At the r2SCAN+rVV10 level, PaSeSBr (P3m1) shows a nearest-neighbour Pa–S distance of 2.65 Å, a nearest-neighbour Pa–Br distance of 2.75 Å and a nearest-neighbour Pa–Se distance of 2.91 Å. At the r2SCAN+rVV10 level, LaHICl (P63mc) shows a nearest-neighbour La–H distance of 2.39 Å, a nearest-neighbour La–Cl distance of 2.93 Å and a nearest-neighbour H–I distance of 3.23 Å.